At the vdW-DF3-opt1 level, La3As2S (Immm, no. 71) shows a unit cell volume of 330.3 Å³, a number of atoms in the cell of 12 and a volume per atom of 27.52 Å³. According to r2SCAN, MgHg7O8 (Cm) has a unit cell volume of 523.0 Å³, a number of formula units Z of 2 and a volume per atom of 16.35 Å³. According to r2SCAN, Co8RhSe8 (Fm-3m, no. 225) has a unit cell volume of 1153 Å³ and a number of atoms in the cell of 68. According to PBEsol, Sr6Ca3La5 (Pm, no. 6) has a unit cell volume (Z = 1) of 588.5 Å³. At the r2SCAN+rVV10 level, C9H10EuN3O9 (P-1) shows a unit cell volume (Z = 2) of 642.6 Å³. According to r2SCAN, LaZnGe (P6_3/mmc, no. 194) has a unit cell volume (6 atoms) of 138.9 Å³. At the r2SCAN level, Y2Co3 (Cmce) shows a unit cell volume (Z = 4) of 361.4 Å³. At the HSE06 level, AgF (P6_3/mmc, no. 194) (remark: doubtful: it relaxed to a cell whose proportions differ from the given one's by over 8%) shows a unit cell volume of 60.85 Å³ and a number of atoms in the cell of 4.